Computed values

Q: What does PET-OMAD-S (machine-learned potential) give for CsCl-type LiAg (space group Pm-3m)?
A: The average linear thermal expansion coefficient at 300 K is 34.05 ppm/°C, the overall Grueneisen parameter (T = 300 K) is 1.992, the isobaric heat capacity at 300 K is 47.16 J/(mol K) and the entropy (298.15 K) is 67.10 J/(mol K).

Task: estimate the r2SCAN+rVV10, harmonic result for LiHg<sub>2</sub>InTe<sub>4</sub> (space group I-42m).
Answer: ratio of upper to lower edge energy of the lowest-energy phonon gap with the r2SCAN meta-GGA (taken as 1 if gapless) 1.11, vibrational zero-point energy at the r²SCAN level 22.2 meV/atom and phonon entropy at 298 K calculated with r2SCAN 377.6 J/(mol K)

Task: estimate the PET-OMAD-S (machine-learned potential) result for AlB5N6 (space group P31m).
Answer: average linear thermal expansion coefficient at 300 K 2.067 ppm/°C, overall Grueneisen parameter (T = 300 K) 0.791, isobaric heat capacity at 300 K 121.9 J/(mol K) and entropy (298.15 K) 61.63 J/(mol K)

Q: What does a learned potential, quasi-harmonic to first order, at constant pressure, on a structure that the potential relaxed and DFT didn't give for NiAs-type VP (space group P63/mmc)?
A: The molar heat capacity C<sub>p</sub> at 300 K using a machine-learning force field is 42.4 J/(mol K).

Q: What does a learned potential, harmonic, at constant volume, on a structure that the potential relaxed and DFT didn't give for KSr<sub>3</sub>SbO<sub>6</sub> (space group R-3c) (element: Sb)?
A: The harmonic vibrational heat capacity at T = 298 K using a machine-learning force field (MLFF) is 227 J/(mol K).

Q: What does PET-OMAD-S (machine-learned potential) give for ordered In<sub>0.75</sub>Al<sub>0.25</sub>P (space group P-4m2)?
A: The lowest q = 0 optical phonon frequency ν<sub>opt</sub> (minus sign if imaginary) is 60.31 cm⁻¹, the average linear thermal expansion coefficient at 300 K is 4.731 ppm/°C, the overall Grueneisen parameter (T = 300 K) is 0.646, the isobaric heat capacity at 300 K is 44.50 J/(mol K) and the entropy (298.15 K) is 59.24 J/(mol K).

Q: What does r2SCAN+rVV10, harmonic, at constant volume give for LuAgTe2 (space group P-3m1)?
A: The harmonic phonon specific heat C<sub>ph</sub> at 298 K using the r2SCAN functional is 98.0 J/(mol K).

Q: What does a learned potential, harmonic, at constant volume, on a structure that the potential relaxed and DFT didn't give for Rb2GeBr6 (space group Fm-3m)?
A: The harmonic vibrational heat capacity at T = 298 K using a machine-learning force field (MLFF) is 217.8 J/(mol K).

Q: What does PET-OMAD, quasi-harmonic to first order, at constant pressure (on a structure that the potential relaxed and DFT didn't) give for Pd<sub>2</sub>Hg<sub>2</sub>In (space group P4/mbm)?
A: The molar heat capacity C<sub>p</sub> at 300 K using a machine-learning force field is 126.0 J/(mol K).

Task: estimate the PBEsol, harmonic, at constant volume result for Li2Ag5In (space group I4/mmm).
Answer: harmonic lattice specific heat at 298 K computed with the PBEsol functional 187.2 J/(mol K)

In the lab, PbF2 (Fm-3m) shows a linear thermal expansion coefficient of 29 10⁻⁶/K (cubic, single crystal), a Grüneisen parameter of 0.8 (fluorite, low-temperature limit), a heat capacity of 73.8 J/(mol K) (cubic, 282 K) and a standard entropy of 114.43 J/(mol K) (beta).
Task: estimate the DFT-PBEsol result for PbF2 (space group Fm-3m).
Answer: average linear thermal expansion coefficient at 300 K 25.41 ppm/°C, overall Grueneisen parameter (T = 300 K) 2.573, isobaric heat capacity at 300 K 75.00 J/(mol K) and entropy (298.15 K) 110.52 J/(mol K)

As measured, TiAl3 (I4/mmm) has a linear thermal expansion coefficient of 10.65 10⁻⁶/K (293 to 1143 K), a heat capacity of 98.38 J/(mol K) (298 K) and a standard entropy of 94.56 J/(mol K) (298 K).
Task: estimate the DFT-PBEsol result for L12 TiAl<sub>3</sub>.
Answer: average linear thermal expansion coefficient at 300 K 11.63 ppm/°C, overall Grueneisen parameter (T = 300 K) 1.622, isobaric heat capacity at 300 K 90.92 J/(mol K) and entropy (298.15 K) 91.56 J/(mol K)

Q: What does PET-OMAD-S (machine-learned potential) give for BeTiSi (space group P6<sub>3</sub>/mmc)?
A: The lowest q = 0 optical phonon frequency ν<sub>opt</sub> (minus sign if imaginary) is 245.8 cm⁻¹, the average linear thermal expansion coefficient at 300 K is 7.837 ppm/°C, the overall Grueneisen parameter (T = 300 K) is 1.037, the isobaric heat capacity at 300 K is 57.33 J/(mol K) and the entropy (298.15 K) is 50.73 J/(mol K).

Task: estimate the PBEsol, harmonic, at constant volume result for CuBe<sub>2</sub>InTe<sub>4</sub> (space group I-4).
Answer: harmonic lattice specific heat at 298 K computed with the PBEsol functional 180.0 J/(mol K)

Q: What does PBEsol, quasi-harmonic to first order, at constant pressure, with the electrons' part, if any give for TmB2C2 (space group P4/mbm, no. 127)?
A: The PBEsol specific heat at constant pressure at 300 K is 72.5 J/(mol K).

In experiments on ZnGeAs2 (I-42d), the standard entropy is 150.7 J/(mol K).
Task: estimate the PET-OMAD-S (machine-learned potential) result for chalcopyrite ZnGeAs2 (space group I-42d).
Answer: lowest q = 0 optical phonon frequency ν<sub>opt</sub> (minus sign if imaginary) 67.01 cm⁻¹, average linear thermal expansion coefficient at 300 K 7.415 ppm/°C, overall Grueneisen parameter (T = 300 K) 0.838, isobaric heat capacity at 300 K 93.84 J/(mol K) and entropy (298.15 K) 135.88 J/(mol K)